{"formula": "TiTaTe4", "sg": "P2/m", "xc": "r2SCAN+rVV10", "remark": "metallic, and in good metals electrons carry most of the heat", "bulk over shear modulus": 1.42, "longitudinal sound speed [km/s]": 2.92, "transverse sound speed [km/s]": 1.76, "mean sound speed [km/s]": 1.94, "Debye temperature [K]": 192, "minimum lattice thermal conductivity [W/(m K)]": 0.39}
{"formula": "monoclinic zinc diphosphide", "case": "point defect Si_P, Wyckoff position 4e at (0.08, 0.74, 0.89)", "xc": "DD-RSH-CAM", "transition level above valence band (+1/0) [eV]": 0.38, "transition level below conduction band (+1/0) [eV]": 1.08, "transition level above valence band (0/-1) [eV]": 0.99, "transition level below conduction band (0/-1) [eV]": 0.47}
{"formula": "C10H6Cu2N4", "sg": "C2/c", "xc": "r2SCAN+rVV10", "mean Bader basin volume (Cu) [Å³]": 14.6, "mean Bader basin volume (C) [Å³]": 11.0, "mean Bader basin volume (N) [Å³]": 15.5, "mean Bader basin volume (H) [Å³]": 6.2}
{"formula": "I-42d CuGaS2(101) on I-42d CuAlS2(101), fit 3", "xc": "r2SCAN+rVV10 with dielectric-dependent hybrid r2SCAN band edges", "remark": "this method missed its lab check", "valence offset (film less substrate) [eV]": 0.41, "conduction offset (film less substrate) [eV]": -0.74}
{"formula": "zirconium(IV) silicate (ZrSiO4)", "sg": "I4_1/amd", "case": "point defect Zr_i", "xc": "HSE", "zero phonon line (electron capture at charge +4) [eV]": 3.43, "relaxation energy (electron capture at charge +4) [eV]": 1.55, "mean phonon energy (electron capture at charge +4) [meV]": 54, "classical barrier to nonradiative capture (electron capture at charge +4) [eV]": 0.57, "emission peak if radiative (electron capture at charge +4) [eV]": 1.88, "emission width at 300 K (electron capture at charge +4) [eV]": 0.77}
{"formula": "NaCdAs", "sg": "Pnma", "case": "Na vacancy, in the growth that favours it most", "xc": "r2SCAN with HSE06 band edges", "formation energy with Fermi level at valence band top (charge 0) [eV]": 0.64, "formation energy with Fermi level at valence band top (charge -1) [eV]": 0.66}
{"formula": "Ca2In13Sb", "sg": "P4/mmm", "xc": "r2SCAN+rVV10", "width of the hyperbolic range of photon energy [eV]": 0.00, "chroma C*": 2, "lightness L*": 94, "redness a*": 0.00, "yellowness b*": 2, "least plasma energy over polarisations [eV]": 5.23}
{"formula": "Ta2Ni3PdAu2", "sg": "I2_12_12_1", "xc": "r²SCAN", "formation energy [eV per atom]": -0.19}
{"formula": "AgTaS3", "sg": "Cmcm", "xc": "r²SCAN", "field gradient Vzz (Ag) [×10²¹ V/m²]": -15.9, "field gradient's asymmetry (Ag)": 0.22, "field gradient Vzz (Ta) [×10²¹ V/m²]": 8.39, "field gradient's asymmetry (Ta)": 0.57, "quadrupole coupling size (Ta) [MHz]": 643, "highest NQR line (Ta) [MHz]": 133}
{"formula": "Sc2Zr2Ir3", "sg": "R-3m", "xc": "r²SCAN", "unscreened plasma energy of free electrons [eV]": 4.08, "least unscreened plasma energy over polarisations [eV]": 3.11, "lowest plasmon [eV]": 13.55, "sunlight absorbed by an opaque piece [%]": 51, "daylight through a 10 nm film [%]": 24, "width of hyperbolic range [eV]": 0.00}
{"formula": "Ti2Pd3Cu2", "sg": "C2/m", "xc": "r²SCAN", "colour CIELAB (L*)": 79, "colour CIELAB (a*)": -1, "colour CIELAB (b*)": 2, "colour CIELAB (C*)": 2}
{"formula": "Na2TlVBr6", "sg": "P1", "xc": "r2SCAN+U+rVV10", "electron mass (at 6° from [101]) [m_e]": 2.8, "electron mass (at 25° from [10−1]) [m_e]": 7.2, "electron mass (at 26° from the normal to the ac plane) [m_e]": 12}
{"formula": "calcium dioxide (CaO2)", "sg": "C2/c", "xc": "r2SCAN+rVV10 for the defects, against the other code's G0W0 band edges", "p-type doping limit above G0W0's valence-band top [eV]": 0.10}
{"formula": "MgRuGa", "sg": "Cmcm", "xc": "PBEsol+DMFT", "largest lasting moment of a d shell in the paramagnet [μB]": 0.085, "largest instantaneous moment of a d shell [μB]": 1.377, "mass enhancement of the quasiparticles": 1.132}
{"formula": "BiSc3S6", "sg": "P2_1/m", "xc": "r²SCAN", "electron Frohlich coupling": 2.31, "electron polaron binding [meV]": 73, "electron polaron mass [m_e]": 2.4, "hole Frohlich coupling": 1.88, "hole polaron binding [meV]": 58, "hole polaron mass [m_e]": 1.3}
{"formula": "RhPtAuIn", "sg": "F-43m", "xc": "r²SCAN", "plasma frequency [eV]": 5.15, "rms Fermi velocity [×10⁵ m/s]": 9.35, "resistivity times mean free path [×10⁻¹⁶ Ω m²]": 17.4}
{"formula": "amorphous As43Si8Se26.9S22.1", "xc": "HSE", "remark": "a learned potential made the glass", "computed gap without tail states [eV]": 2.391}
{"formula": "Li6V2OF11", "sg": "P1", "xc": "HSE", "computed least direct gap [eV]": 2.84}
{"formula": "tantalum diantimonide (TaSb2)", "sg": "P4/nmm", "xc": "vdW-DF-cx", "density of states within about 0.2 eV of the Fermi level [states/eV per atom]": 0.576}
{"formula": "cadmium monosulfide (CdS)", "sg": "P4_2/mnm", "measured": "CdS (hexagonal, P63mc): shear modulus 15 GPa (293 K, polycrystal average from single-crystal data), Young's modulus 42 GPa (polycrystal, 293 K)", "xc": "GGA-PBEsol", "shear modulus (Hill average) [GPa]": 12.32, "Young's modulus (Hill average) [GPa]": 34.44, "elastic constant C11 [GPa]": 61.12, "elastic constant C12 [GPa]": 49.21, "elastic constant C13 [GPa]": 49.93}
{"formula": "NbWRu6Si4", "sg": "I4/mmm", "case": "[001] axis strained uniaxially by +0.5%", "xc": "PET-OMAD-S (machine-learned potential)", "lowest optical phonon at the zone centre (negative if imaginary) [cm⁻¹]": 54.37}
{"formula": "Co2FeSnO6", "sg": "R3", "case": "calculated at 300 K", "xc": "r2SCAN+U", "frequency below which heat is carried (50%) [cm-1]": 73, "frequency below which heat is carried (90%) [cm-1]": 160}
{"formula": "Ag2BeSnTe4", "sg": "I-4", "xc": "r²SCAN", "formation energy [eV per atom]": -0.24}
{"formula": "YPd6Ge", "sg": "P4/mmm", "xc": "r²SCAN", "field gradient Vzz (Y) [×10²¹ V/m²]": 0.97, "field gradient's asymmetry (Y)": 0.00, "field gradient Vzz (Ge) [×10²¹ V/m²]": -1.68, "field gradient's asymmetry (Ge)": 0.00, "quadrupole coupling size (Ge) [MHz]": 7.98, "highest NQR line (Ge) [MHz]": 1.33}